Computed values

CaTaAsO6 (space group P-31c), at 300 K by r2SCAN -> wavenumber below which vibrational modes carry 50% of the heat current 63 1/cm, wavenumber below which vibrational modes carry 90% of the heat current 150 1/cm
La2YSbO7 (space group Imma), at 300 K by r2SCAN -> wavenumber below which vibrational modes carry 50% of the heat current 58 1/cm, wavenumber below which vibrational modes carry 90% of the heat current 266 1/cm
FeB-type TiSi (space group Pnma), at 300 K by r2SCAN -> wavenumber below which vibrational modes carry 50% of the heat current 130 1/cm, wavenumber below which vibrational modes carry 90% of the heat current 229 1/cm
Bi2CuO4 (space group I4cm), at 300 K by r2SCAN -> wavenumber below which vibrational modes carry 50% of the heat current 40 1/cm, wavenumber below which vibrational modes carry 90% of the heat current 195 1/cm
Ca2Sn3O8 (space group C2/m), at 300 K by r2SCAN -> wavenumber below which vibrational modes carry 50% of the heat current 66 1/cm, wavenumber below which vibrational modes carry 90% of the heat current 156 1/cm
indium beta-alumina (InAl11O17), at 300 K by r2SCAN -> wavenumber below which vibrational modes carry 50% of the heat current 144 1/cm, wavenumber below which vibrational modes carry 90% of the heat current 326 1/cm
Mg2CdZnS4 (space group I-42m), at 300 K by r2SCAN -> wavenumber below which vibrational modes carry 50% of the heat current 40 1/cm, wavenumber below which vibrational modes carry 90% of the heat current 135 1/cm
MoO(PO4) (space group P4/n), at 600 K by r2SCAN+U+rVV10 -> wavenumber below which vibrational modes carry 50% of the heat current 77 1/cm, wavenumber below which vibrational modes carry 90% of the heat current 349 1/cm
Cu3AsSe4 (space group I-42m), at 300 K by r2SCAN -> wavenumber below which vibrational modes carry 50% of the heat current 35 1/cm, wavenumber below which vibrational modes carry 90% of the heat current 87 1/cm
HgCdSe2 (space group P-4m2), at 300 K by r2SCAN+rVV10 -> wavenumber below which vibrational modes carry 50% of the heat current 39 1/cm, wavenumber below which vibrational modes carry 90% of the heat current 99 1/cm
CuP2O6 (space group C2/c), at 300 K by r2SCAN -> wavenumber below which vibrational modes carry 50% of the heat current 83 1/cm
Gd3CuSiS7 (space group P6_3), at 300 K by r2SCAN -> wavenumber below which vibrational modes carry 50% of the heat current 39 1/cm, wavenumber below which vibrational modes carry 90% of the heat current 90 1/cm
Ag3Bi3MnSe8 (space group R-3m), at 300 K by r2SCAN+rVV10 -> wavenumber below which vibrational modes carry 50% of the heat current 34 1/cm, wavenumber below which vibrational modes carry 90% of the heat current 113 1/cm
MgSeO4 (space group Cmce), at 300 K by r2SCAN -> wavenumber below which vibrational modes carry 50% of the heat current 70 1/cm, wavenumber below which vibrational modes carry 90% of the heat current 281 1/cm
Ba2GeTe5 (space group Cm), at 300 K by r2SCAN+rVV10 -> wavenumber below which vibrational modes carry 50% of the heat current 20 1/cm, wavenumber below which vibrational modes carry 90% of the heat current 64 1/cm
SrCaTe2 (space group P4/mmm), at 300 K by r2SCAN+rVV10 -> wavenumber below which vibrational modes carry 50% of the heat current 53 1/cm, wavenumber below which vibrational modes carry 90% of the heat current 101 1/cm
CrON (space group C2/m), at 300 K by r2SCAN -> wavenumber below which vibrational modes carry 50% of the heat current 152 1/cm, wavenumber below which vibrational modes carry 90% of the heat current 289 1/cm
Mg2MnNbO6 (space group P1), at 300 K by r2SCAN+U -> wavenumber below which vibrational modes carry 50% of the heat current 80 1/cm, wavenumber below which vibrational modes carry 90% of the heat current 206 1/cm
MgZrSe3 (space group P21/m), at 600 K by r2SCAN+rVV10 -> wavenumber below which vibrational modes carry 50% of the heat current 41 1/cm, wavenumber below which vibrational modes carry 90% of the heat current 115 1/cm
Ba2CaFeO6 (space group Fm-3m), at 600 K by r2SCAN+U -> wavenumber below which vibrational modes carry 50% of the heat current 46 1/cm, wavenumber below which vibrational modes carry 90% of the heat current 176 1/cm
La2MgPdO6 (space group R-3), at 300 K by r2SCAN -> wavenumber below which vibrational modes carry 50% of the heat current 102 1/cm, wavenumber below which vibrational modes carry 90% of the heat current 462 1/cm
MnAlF5 (space group C2/c), at 300 K by r2SCAN+U -> wavenumber below which vibrational modes carry 50% of the heat current 115 1/cm, wavenumber below which vibrational modes carry 90% of the heat current 459 1/cm
Ga2TeS4 (space group I4/m), at 300 K by r2SCAN+rVV10 -> wavenumber below which vibrational modes carry 50% of the heat current 48 1/cm, wavenumber below which vibrational modes carry 90% of the heat current 117 1/cm
BaAgAuSnSe4 (space group C2), at 300 K by r2SCAN+rVV10 -> wavenumber below which vibrational modes carry 50% of the heat current 20 1/cm, wavenumber below which vibrational modes carry 90% of the heat current 62 1/cm
Ni2HfGeO6 (space group R3), at 300 K by r2SCAN+U -> wavenumber below which vibrational modes carry 50% of the heat current 64 1/cm, wavenumber below which vibrational modes carry 90% of the heat current 126 1/cm
MnWO4 (space group P2/c), at 600 K by r2SCAN+U -> wavenumber below which vibrational modes carry 50% of the heat current 70 1/cm, wavenumber below which vibrational modes carry 90% of the heat current 399 1/cm
MgB9N (space group R-3m), at 600 K by r2SCAN -> wavenumber below which vibrational modes carry 50% of the heat current 295 1/cm, wavenumber below which vibrational modes carry 90% of the heat current 685 1/cm
CuIn3Sb2Te2 (space group P-4m2), at 300 K by r2SCAN+rVV10 -> wavenumber below which vibrational modes carry 50% of the heat current 30 1/cm, wavenumber below which vibrational modes carry 90% of the heat current 64 1/cm
orthorhombic perovskite YScO3, at 600 K by r2SCAN -> wavenumber below which vibrational modes carry 50% of the heat current 72 1/cm, wavenumber below which vibrational modes carry 90% of the heat current 364 1/cm
BiScTeO6 (space group P-31c), at 600 K by r2SCAN -> wavenumber below which vibrational modes carry 50% of the heat current 59 1/cm, wavenumber below which vibrational modes carry 90% of the heat current 419 1/cm
Mn2O3F (space group Amm2), at 600 K by r2SCAN+U -> wavenumber below which vibrational modes carry 50% of the heat current 121 1/cm, wavenumber below which vibrational modes carry 90% of the heat current 319 1/cm
Ba4BiSbO (space group I4mm), at 300 K by r2SCAN+rVV10 -> wavenumber below which vibrational modes carry 50% of the heat current 34 1/cm, wavenumber below which vibrational modes carry 90% of the heat current 99 1/cm